Simulation summary

r2SCAN+rVV10 gives Ba5OS4 in I4 an energy offset between the first and second valence bands of 0.00 eV. r2SCAN+rVV10 predicts that non-crystalline Se-Te-Si-Sb (27 at.% Te, 22 at.% Si and 12 at.% Sb, balance Se) (remark: a learned potential made the glass; this method failed its lab check; its conductivities tend to be low) has an Allen-Feldman thermal conductivity at 300 K of 0.124 W/(m·K) and a thermal diffusivity (300 K) of 0.108 mm²/s. r²SCAN predicts that SrHg$_2$O$_2$Cl$_2$ in P2$_1$/c, No. 14 has a Sr RMS displacement per axis at 298 K of 0.109 Å, a Hg RMS displacement per axis at 298 K of 0.113 Å, an O RMS displacement per axis at 298 K of 0.113 Å and a Cl RMS displacement per axis at 298 K of 0.134 Å. r2SCAN+rVV10 gives C$_4$H$_5$CoN$_9$ in P2$_1$/c, No. 14 an incompressibility of 27 GPa. r2SCAN+rVV10 gives a neutral Hg vacancy in MgHgSe2 in P3m1 (Hg-rich) a change in total magnetic moment of 0.0 μ_B. LDA gives a neutral N-site vacancy in CdScHf$_2$N$_2$ in P6$_3$/mmc, No. 194 (N-rich) a formation enthalpy of 4.97 eV. r2SCAN+U shifted to the HSE06 gap predicts that Ca2CoHfO6 in P21/c has a refractive index at 589 nm normal to the bc plane of 2.57, a RI at 589 nm (along c) of 2.59 and a n (E ∥ b, λ = 589 nm) of 2.61. r2SCAN+rVV10 gives a tetragonal Ba$_4$As$_2$O(001)/rhombohedral CaCO$_3$(10$\bar{1}$4) junction a separation work of 0.69 J m-2, a shortest nearest-neighbor distance across the interface of 2.65 Å and an interface dipole of -0.50 eV. r²SCAN predicts that Fe$_6$AlGe in P4/mmm, No. 123 has a mean atomic volume of 12.1 Å3/atom. r²SCAN gives MnSiB in P2$_1$/m, No. 11 a shear modulus μ of 160 GPa and a Young's modulus of 382 GPa. r²SCAN gives rhombohedral PrAlO$_3$ an electronic contribution to the dielectric constant of 4.30, an ε$_{ion}$ of 19.3, a refractive index (RI) of 2.07, a n$_{max}$ − n$_{min}$ of 0.022, a below-gap reflectance of 0.122 and an optical polarizability of 6.72 Å³ per formula unit. r2SCAN+rVV10 shifted to the HSE06 gap predicts that TlAgUS$_3$ in Cmcm, No. 63 has a long-wavelength limit of the optical refractive index n$_∞$ of 2.67, an electronic contribution to the dielectric constant of 7.14, an index of refraction n for 589 nm light of 3.08, a birefringence in the long-wavelength limit of 0.194, a birefringence Δn at 589 nm of 0.562 and a direct absorption edge (α = 1 μm⁻¹) of 2.03 eV. r2SCAN+SOC gives hole-type charge carriers in Zn(NO$_3$)$_2$·2H$_2$O in P2$_1$/c, No. 14 a Seebeck coefficient at 300 K and a carrier concentration of 1e+18 cm⁻³ of 648 μV/K, a Seebeck coefficient at 300 K and a carrier concentration of 1e+19 cm⁻³ of 451 μV/K, a Seebeck coefficient at 300 K and a carrier concentration of 1e+20 cm⁻³ of 258 μV/K and a Seebeck coefficient at 300 K and a carrier concentration of 1e+21 cm⁻³ of 99 μV/K. r²SCAN predicts that Fe$_2$HfSn in Fm$\bar{3}$m, No. 225 has a reflectance at a wavelength of 450 nm of 40 %, a reflectance at a wavelength of 550 nm of 38 %, a reflectance at a wavelength of 633 nm of 46 % and a reflectance at a wavelength of 650 nm of 47 %. HSE06 gives BiRuO$_4$ in C2/c, No. 15 a computed bandgap energy of 1.20 eV. r²SCAN predicts that Hf6MoPt in I4/mmm has a Hf 5d orbital occupancy per atom of 3.0, a centroid of the occupied Hf 5d PDOS (E$_F$ = 0) of -1.66 eV, a Mo 4d orbital occupancy per atom of 5.6, a centroid of the occupied Mo 4d PDOS (E$_F$ = 0) of -1.51 eV, a Pt 5d orbital occupancy per atom of 8.8 and a centroid of the occupied Pt 5d PDOS (E$_F$ = 0) of -4.41 eV.